Formula	Symmetry	System	Theory	Remark	Result
tetragonal ScGeMoO6	P42nm, #102	-	r2SCAN+U	-	Neel temperature 16 K; MFA critical temperature T_c 24 K; Curie-Weiss temperature θ_CW -27 K; bandwidth of spin-wave excitations 14 meV; maximum magnon velocity 9.0 km s⁻¹; lowest magnon propagation speed 4.0 km s⁻¹
tetragonal Ta5Ga2Ge	I4/mcm, #140	-	DFT (r2SCAN)	-	ω_p 3.27 eV; root-mean-square Fermi velocity 4.08 ×10⁵ m/s; electrical resistivity times electron MFP 20.1 ×10⁻¹⁶ Ω m²; minimum plasma energy ħω_p 3.23 eV; Drude plasma energy (maximum over directions) 3.36 eV; resistivity–mean free path product along the best axis 19.8 ×10⁻¹⁶ Ω m²
MnSO4	Pmn21	-	r2SCAN+U	-	bulk modulus B 73 GPa
alpha-Li2O	-	-	DFT (r2SCAN)	-	hole Fröhlich mass 2.5 m0; electron Fröhlich mass 0.53 m0
CaCu2F9	P321	-	hybrid DFT (HSE06)	-	theoretical minimum direct energy gap 0.82 eV
Ni2PdTe3	P21/m	-	r2SCAN+rVV10	-	average Bader charge of Ni 0.07 e; average Bader charge of Pd -0.17 e; average Bader charge of Te 0.01 e
orthorhombic Pd5CuSn2	Pbam, #55	neutral Cu vacancy, 32-atom cell, μ_i = μ_i(pure element)	DFT (PBEsol)	-	formation energy E_f 0.8 eV
Al3GaGeSb2Te	Cm	-	DFT (r2SCAN)	-	electron band mass 0.16 m0
orthorhombic La2Pt2Ge	Immm, #71	-	DFT (r2SCAN)	-	interband part of Im ε(ω) at a photon energy of 0.5 eV 47; interband part of Im ε(ω) at a photon energy of 0.75 eV 35; interband part of Im ε(ω) at a photon energy of 1 eV 24; interband part of Im ε(ω) at a photon energy of 1.25 eV 26; interband part of Im ε(ω) at a photon energy of 1.5 eV 24; interband part of Im ε(ω) at a photon energy of 2 eV 21
Ga0.8Sn0.2O1.6 on top of GaN	-	-	DFT (r2SCAN)	a learned potential made the glass	insulator density 5.335 g/cm³; gate dielectric optical permittivity ε_opt 3.603
Zn2GeSiN4	P21	Al on Ge's site, in equilibrium with the phases into which the crystal would decompose	r2SCAN with HSE06 band edges	further charges may be stable	formation energy (charge 0, Fermi level at VBM) 2.20 eV; formation energy (charge -1, Fermi level at VBM) 2.80 eV
CaCuF4	I4/mcm	at 600 K	DFT (r2SCAN)	-	phonon frequency below which 50% of the heat is carried for a grain size of 100 nm 73 cm^-1; phonon frequency below which 90% of the heat is carried for a grain size of 100 nm 251 cm^-1